Calculated properties

We ran r²SCAN on Sc2Ta4Al3C3 [#15] and found that its electronic DOS at the Fermi energy is 0.56 per eV per atom. We ran r²SCAN on CsK(H6TeO6)(SO4) [#14] and found that its magnitude of the K quadrupole coupling constant is 2.29 MHz, its highest NQR transition frequency for K is 1.19 MHz, its Vzz(Te) is -2.44 ×10²¹ V/m², its asymmetry parameter of the electric field gradient at Te is 0.84, its Vzz(S) is 0.59 ×10²¹ V/m² and its asymmetry parameter of the electric field gradient at S is 0.92. We ran HSE06 with spin–orbit coupling on electrons in CdS [P63mc] and found that its S at carrier concentration 1e+18 cm⁻³ and T = 300 K is -272 μV/K and its S at carrier concentration 1e+19 cm⁻³ and T = 300 K is -105 μV/K. When CsPbPuI6 [#149] is calculated with r²SCAN+U, the volume is 54.8 Å³/atom. When CuCrVS4 [Imma] is calculated with r²SCAN with spin–orbit coupling, the orbital magnetic moment of copper with spins along c is 0.015 μB, the orbital magnetic moment of vanadium with spins along c is -0.024 μB, the Cu orbital magnetic moment (spin quantization axis along b) is 0.014 μB and the V orbital magnetic moment (spin quantization axis along b) is -0.027 μB. When a H interstitial in petedunnite (CaZnSi2O6) is calculated with r²SCAN with HSE06 band edges, the (-/+) CTL above the VBM is 4.41 eV and the (-/+) CTL below the CBM is 1.77 eV. We ran r²SCAN on Ti6CuTe2 [#189] (remark: metallic, and in good metals electrons carry most of the heat) and found that its Pugh ratio (K/G) is 1.95, its compressional wave velocity is 5.74 km s⁻¹, its transverse sound velocity is 3.17 km s⁻¹, its Debye velocity is 3.53 km s⁻¹, its T_Debye is 404 K and its minimum lattice contribution to the thermal conductivity is 0.99 W m-1 K-1. We ran r²SCAN on MgAlB14 [Imma] (at 600 K) and found that its phonon frequency below which 50% of the heat is carried is 201 cm-1 and its phonon frequency below which 90% of the heat is carried is 565 cm-1. When Cu3NiO6 [#166] is calculated with r²SCAN+U, the volume is 13.6 Å³/atom. When Pt5Ge2 [#15] is calculated with r²SCAN, the phonon contribution to the resistivity at T = 300 K along the best-conducting axis is 31.28 uOhm cm. When CsLi2(OH)3 [#11] is calculated with r²SCAN, the frequency of the most intense IR-active phonon is 423 cm-1, the IIR of the strongest band is 632 km/mol, the sum of IR intensities is 3061 km/mol and the highest polar longitudinal optical phonon frequency is 3822 cm-1. When La3Rh2Au2Ge4 [Immm] is calculated with r²SCAN, the ε2^inter(3 eV) is 11 and the ε2^inter(5 eV) is 9.2. We ran r²SCAN on SnP4 [#14] and found that its ε2^inter(0.5 eV) is 15, its ε2^inter(0.75 eV) is 18, its ε2^inter(1 eV) is 16, its ε2^inter(1.25 eV) is 18, its ε2^inter(1.5 eV) is 18 and its ε2^inter(2 eV) is 17. When Sc2Sn5 [#59] is calculated with r²SCAN, the colour parameter L* is 83, the colour parameter a* is 3, the yellowness (b*) is 2 and the chroma C* is 3. When K3GaF6 [#14] is calculated with r²SCAN, the number of electrons in occupied 2p states per F atom is 5.7 and the mean energy of the filled fluorine 2p states measured from the valence band edge is -0.90 eV. When Ba2AmS6 [#137] is calculated with r²SCAN+rVV10, the effective DOS Nv (T = 300 K) is 9.7e+19 cm^-3, the spacing between the uppermost valence band and the next one of like spin is 0.00 eV and the separation of the valence-band edges of the two spin channels is 0.17 eV. We ran r²SCAN on Sr2PtZn [#11] and found that its shear elastic modulus is 18.4 GPa, its elastic modulus is 47.3 GPa, its transverse contraction ratio is 0.29, its calculated density is 6.32 g/cm3, its inverse volume compressibility is 37.1 GPa and its AU is 0.26. We ran r²SCAN on BaYCuS3 [#11] and found that its elastic tensor component C46 is -0.4 GPa. When C10H10CrO5S [#2] is calculated with r²SCAN+rVV10, the computed band-gap energy is 2.39 eV. We ran HSE on SrCu2Se2 [#70] and found that its computed band-gap energy is 1.48 eV. When non-crystalline Ge-Se-Sb (33 at.% Se and 18 at.% Sb, balance Ge) is calculated with r²SCAN+rVV10 (remark: a learned potential made the glass), the specific heat capacity in the harmonic approximation at 100 K is 0.210 J g⁻¹ K⁻¹, the specific heat capacity in the harmonic approximation at 150 K is 0.250 J g⁻¹ K⁻¹, the specific heat capacity in the harmonic approximation at 200 K is 0.269 J g⁻¹ K⁻¹, the specific heat capacity in the harmonic approximation at 250 K is 0.279 J g⁻¹ K⁻¹, the specific heat capacity in the harmonic approximation at 300 K is 0.285 J g⁻¹ K⁻¹ and the specific heat capacity in the harmonic approximation at 400 K is 0.290 J g⁻¹ K⁻¹. When Cu2CoSbO5 [Cmmm] is calculated with r²SCAN+U+rVV10, the ΔEf is -0.87 eV atom⁻¹. When K5Pa3Se8 [#166] is calculated with r²SCAN+rVV10, the electron eff. mass (ab plane) is 8.8 m0 and the c-axis electron effective mass is 12 m0. We ran r²SCAN on Mn5Co [#65] and found that its Bader partial charge averaged over Mn sites is 0.12 e and its Bader partial charge averaged over Co sites is -0.58 e.